| Formula | Symmetry | Theory | Remark | Result |
|---|---|---|---|---|
| tetragonal CoAgAl$_2$ | #123 | PBE | not the ground state | volume of the conventional unit cell (Z = 1) 56.18 Å³ |
| NH4PO2N2H4 | P21/c | r2SCAN+rVV10 | - | cell volume 468.7 Å³; number of atoms in the cell 56 |
| Al$_{2}$GaInN$_{4}$ | P3m1, No. 156 | PET-MAD-S 1.6 (machine-learned potential) | - | unit-cell volume (8 atoms) 94.99 Å³ |
| orthorhombic CaZnVO$_4$ | #74 | PBEsol | - | volume of the conventional unit cell (28 atoms) 335.6 Å³ |
| orthorhombic Sr$_2$CaBi$_2$ | #36 | PBEsol | - | volume of the unit cell 733.8 Å³; number of formula units Z 4 |
| orthorhombic MoNi$_5$ | #65 | PET-OMAD-S (machine-learned potential) | - | cell volume V 133.2 Å³; number of formula units Z 2 |
| cubic Li$_2$PtAl | #216 | r2SCAN | - | unit-cell volume (Z = 4) 217.1 Å³; volume per atom 13.57 Å³ |
| Sc4C2F | R-3m | r2SCAN | - | unit cell volume (hexagonal axes) 315.8 Å³; number of atoms in the cell 21 |